First-principles data

We ran r2SCAN meta-GGA on In₂SSe₂ in #71 (constrained to the Sc₂SSe₂ lattice) and found that its mean nearest-neighbor separation is 2.648 Å and its average distance from the In site to its 6 nearest neighbors is 2.672 Å.

We ran DFT (PBEsol) on ErTiSi in P4/nmm (+2.4% biaxial strain in the (110) plane, other dimensions held) and found that its mean nearest-neighbor separation is 2.766 Å, its shortest Si–neighbor distance in the first coordination shell is 2.681 Å and its longest Si bond length in the first coordination shell is 3.345 Å.

We ran r²SCAN+rVV10 on Sn2TiS3Te3 in P3m1 (on the lattice of Sn2ZrS3Te3) and found that its mean nearest-neighbor separation is 2.711 Å and its average distance from the Ti site to its 3 nearest neighbors is 2.469 Å.

When SnCuNiPd in #47 (shear strain of +2.4% between the [001] and [010] directions) is calculated with r2SCAN meta-GGA, the mean nearest-neighbor separation is 2.666 Å, the shortest Cu–neighbor distance in the first coordination shell is 2.666 Å and the longest Cu bond length in the first coordination shell is 2.780 Å.

We ran r2SCAN meta-GGA on NbTiC₂ in #160 (constrained to the TiCrC₂ lattice) and found that its mean nearest-neighbor separation is 2.062 Å and its average distance from the Nb site to its 6 nearest neighbors is 2.137 Å.

When Sn₄CuPd₂ in #166 ((10-10) biaxial strain, ε∥ = +1.6%, ε⊥ = 0) is calculated with r2SCAN meta-GGA, the mean nearest-neighbor separation is 2.705 Å, the shortest Cu–neighbor distance in the first coordination shell is 2.635 Å and the longest Cu bond length in the first coordination shell is 2.812 Å.

We ran r2SCAN meta-GGA on Y6O3N2 in C2/m (on the lattice of Sc6O3N2) and found that its mean nearest-neighbor separation is 2.227 Å and its average distance from the Y site to its 5 nearest neighbors is 2.239 Å.

We ran r2SCAN meta-GGA on VAg₃S₂Se₂ in #35 (constrained to the Na₃VS₂Se₂ lattice) and found that its mean nearest-neighbor separation is 2.445 Å and its average distance from the Ag site to its 4 nearest neighbors is 2.846 Å.

We ran DFT (PBEsol) on AgPd₈Te₂(110) surface in #12 (film 7.8 angstroms in thickness) and found that its mean nearest-neighbor separation is 2.640 Å, its distance between the top and bottom atomic planes of the slab is 7.326 Å and its min. internuclear distance is 2.593 Å.

When Ca₄OS₃ in #31 (shear strain of +3.6% between the [100] and [010] directions) is calculated with HSE06 hybrid DFT, the mean nearest-neighbor separation is 2.437 Å, the shortest O–neighbor distance in the first coordination shell is 2.270 Å and the longest O bond length in the first coordination shell is 2.344 Å.

When AlHfSe in #129 (constrained to the HfGaSe lattice) is calculated with r2SCAN meta-GGA, the mean nearest-neighbor separation is 2.689 Å and the average distance from the Al site to its 4 nearest neighbors is 2.585 Å.

We ran r2SCAN meta-GGA on SnNb₅(100) surface in #65 (film 4.6 angstroms in thickness) and found that its mean nearest-neighbor separation is 2.737 Å, its distance between the top and bottom atomic planes of the slab is 2.426 Å and its min. internuclear distance is 2.683 Å.